With PBEsol, we obtain for HgPbZnCdS4 in Cm a volume of the conventional unit cell of 395.9 Å³ and a number of atoms in the cell of 16. Calculations on monoclinic As<sub>2</sub>Zn with r²SCAN+D4 yield a volume of the conventional unit cell of 550.8 Å³ and a number of formula units Z of 8. Calculations on AsCa<sub>6</sub>PSb<sub>2</sub> in P2<sub>1</sub>/c with r²SCAN+rVV10 yield a volume of the conventional unit cell of 619.2 Å³ and a number of formula units Z of 2. Calculations on CoFe<sub>2</sub>Ni<sub>2</sub>Pd<sub>3</sub> in Pmmm with LDA yield a volume of the conventional unit cell of 95.78 Å³ and a number of formula units Z of 1. Calculations on AlCuSe<sub>4</sub>Sn in I-4 with r²SCAN+rVV10 yield a volume of the conventional unit cell (Z = 2) of 343.8 Å³ and a volume per atom of 24.56 Å³. With GFN1-xTB (tight binding), we obtain for Al<sub>2</sub>Ga<sub>3</sub>NP<sub>4</sub> in R3m a volume of the conventional unit cell (hexagonal axes, 30 atoms) of 609.9 Å³. Calculations on Al<sub>3</sub>W in I4/mmm with PET-OMat-S (machine-learned potential) yield a volume of the conventional unit cell (Z = 2) of 121.4 Å³ and a volume per atom of 15.17 Å³. Calculations on CrN in P6<sub>3</sub>/mmc with PET-OMat-S (machine-learned potential) yield a volume of the conventional unit cell of 64.76 Å³ and a number of formula units Z of 4. Calculations on Ag<sub>16</sub>GeSi in C2/m with PET-OMat-S (machine-learned potential) yield a volume of the conventional unit cell of 635.3 Å³ and a number of atoms in the cell of 36. Calculations on La<sub>2</sub>Sb in I4/mmm with PBE yield a volume of the conventional unit cell of 396.6 Å³ and a number of formula units Z of 4. With rev-vdW-DF2, we obtain for Br<sub>2</sub>P<sub>2</sub>RuW in P-6m2 a volume of the conventional unit cell (6 atoms) of 114.9 Å³. Calculations on CoNbNiRu in Pmmm with PET-OMat-S (machine-learned potential) yield a volume of the conventional unit cell (4 atoms) of 52.72 Å³. Calculations on Se<sub>2</sub>Ta in R-3m with rev-vdW-DF2 yield a volume of the conventional unit cell (hexagonal axes) of 200.7 Å³ and a number of formula units Z of 3. With PBEsol, we obtain for CsO<sub>12</sub>Os<sub>4</sub>Tl in I-4m2 a volume of the conventional unit cell of 514.2 Å³ and a number of formula units Z of 2. With SevenNet-l3i5 (machine-learned potential), we obtain for Li<sub>2</sub>O<sub>8</sub>Pd<sub>3</sub>Te in R-3m a volume of the conventional unit cell (hexagonal axes, 42 atoms) of 526.3 Å³ and a volume per atom of 12.53 Å³. Calculations on As<sub>2</sub>GaIn<sub>2</sub>P in P3m1 with SevenNet-l3i5 (machine-learned potential) yield a volume of the conventional unit cell (6 atoms) of 159.8 Å³ and a volume per atom of 26.63 Å³.